Computed values

r²SCAN predicts that K2Ca2WO6 [C2/m] has an atomisation energy per atom including spin-orbit effects of 5.40 eV/atom.
r²SCAN gives IrPt8 [I4/mmm] an atomisation energy per atom including spin-orbit effects of 5.25 eV/atom.
r²SCAN predicts that Y4MgPt [F-43m] has an atomisation energy per atom including spin-orbit effects of 4.41 eV/atom.
r2SCAN+rVV10 gives La6PtP2S3 [C2/m] an atomisation energy per atom including spin-orbit effects of 5.93 eV/atom.
r2SCAN+rVV10 predicts that CuPtCl6 [C2/m] has an atomisation energy per atom including spin-orbit effects of 2.87 eV/atom.
r2SCAN+rVV10 predicts that C7H17Cl3NOTa [P-1] has an atomisation energy per atom including spin-orbit effects of 4.25 eV/atom.